Simulation summary

ZrPt2Ni [P4/mmm]; DFT (LDA); lowest optical phonon frequency at Γ (imaginary shown as negative) 105.7 cm^-1